DFT results

Fe2Zn5 (C2/m), (001) surface
functional: DFT (r2SCAN)
remark: on (001), next to Zn
r2SCAN activation energy for CH₄ dissociation from the gas phase: 1.61 eV
r2SCAN transition-state energy for CH₄ dissociation: 1.61 eV
E_ads(dissociated CH₄, adjacent fragments, r2SCAN): 0.58 eV